r²SCAN+rVV10 predicts that ordered MgTe0.2Se0.6S0.2 (R3m) has a unit cell volume (hexagonal axes, 30 atoms) of 624.3 Å³.
MACE-MPA-0 (machine-learned potential) predicts that CdHg2S3 (C222) has a unit cell volume (Z = 4) of 644.5 Å³.
r2SCAN meta-GGA predicts that rhombohedral CuScO2 has a cell volume V (hexagonal axes, Z = 3) of 152.5 Å³.
vdW-DF2 gives scheelite-type LuAsO4 a cell volume V of 292.3 Å³ and a number of formula units Z of 4.
rev-vdW-DF2 predicts that BiF5 (P63/mmc) has a unit-cell volume (Z = 2) of 213.5 Å³.
GGA-PBEsol gives YAlN2 (R-3m) a cell volume V (hexagonal axes) of 136.4 Å³ and a number of formula units Z of 3.
SevenNet-l3i5 (machine-learned potential) gives ordered Si0.5Sn0.5 (P63mc) a unit cell volume (4 atoms) of 112.9 Å³.
r²SCAN+rVV10 gives Ga4SnSb2Te (P-4m2) a volume of the unit cell of 233.9 Å³ and a number of formula units Z of 1.
r²SCAN+rVV10 predicts that C6H4ClIO (P21/c) has a unit cell volume of 700.4 Å³ and a number of formula units Z of 4.
GGA-PBEsol gives CaAg2GaGe (I4mm) a unit-cell volume of 199.0 Å³ and a number of formula units Z of 2.
SCAN gives LaPb3 (Pm-3m) a cell volume (4 atoms) of 119.0 Å³.
rVV10 gives MgPt3S8 (R-3m) a unit-cell volume (hexagonal axes) of 714.3 Å³ and a number of atoms in the cell of 36.
r²SCAN+rVV10 gives C7H7BrN2O (P21) a volume of the unit cell of 374.8 Å³, a number of formula units Z of 2 and a volume per atom of 10.41 Å³.
r²SCAN+D4 gives GeSe2 (P21/c) a cell volume (12 atoms) of 336.5 Å³.
r2SCAN meta-GGA gives La3AuAl3Ge2 (P-62m) a unit cell volume of 209.4 Å³ and a number of atoms in the cell of 9.
HSE12 predicts that Y2SeSTe (Imm2) has a cell volume (Z = 2) of 311.2 Å³.
PET-OMat-S (machine-learned potential) gives Nb3VCu8 (C2/m) a volume of the conventional unit cell (24 atoms) of 326.4 Å³ and a volume per atom of 13.60 Å³.
MACE-MPA-0 (machine-learned potential) gives LaBiAl2O6 (P-3m1) a unit cell volume (10 atoms) of 133.9 Å³.
MACE-MPA-0 (machine-learned potential) gives CoCrSi2 (P21) a volume of the unit cell (Z = 2) of 92.61 Å³.
GGA-PBEsol gives KI (Pm-3m) a unit-cell volume of 75.77 Å³ and a number of formula units Z of 1.
PET-OMat-S (machine-learned potential) predicts that L21 ScPt2In has a unit cell volume of 287.7 Å³ and a number of atoms in the cell of 16.
GGA-PBEsol predicts that HfTi2CrC4 (C2/m) has a cell volume (Z = 2) of 161.3 Å³.
r2SCAN meta-GGA gives Ti3Ta7V2Cr18 (R3m) a volume of the conventional unit cell (hexagonal axes) of 1228 Å³ and a number of formula units Z of 3.
r2SCAN meta-GGA gives PdH (P42/mmc) a cell volume V of 37.44 Å³ and a number of atoms in the cell of 4.
MACE-MPA-0 (machine-learned potential) gives MgCoIrSn (F-43m) a unit cell volume (Z = 4) of 245.9 Å³.
GGA-PBEsol predicts that MnPd4Pt (C2/m) has a cell volume of 173.4 Å³ and a number of formula units Z of 2.
PET-OMAD-S (machine-learned potential) gives In3Se2 (R-3m) a conventional cell volume (hexagonal axes) of 385.9 Å³ and a number of formula units Z of 3.
r2SCAN meta-GGA gives K4Cu3F10 (I4/mmm) a unit-cell volume of 469.9 Å³ and a number of formula units Z of 2.
r2SCAN meta-GGA gives Ca2Ta3C5 (P2/m) a cell volume V of 259.4 Å³ and a number of atoms in the cell of 20.
r2SCAN meta-GGA gives Ca2AgSbO6 (P21/m) a volume of the conventional unit cell (Z = 2) of 255.6 Å³.
rev-vdW-DF2 gives GaSnSe2 (P3m1) a volume of the conventional unit cell of 221.4 Å³, a number of atoms in the cell of 8 and a volume per atom of 27.68 Å³.
PET-OMAD-S (machine-learned potential) gives In2AlNAs2 (P3m1) a cell volume V of 131.3 Å³ and a number of atoms in the cell of 6.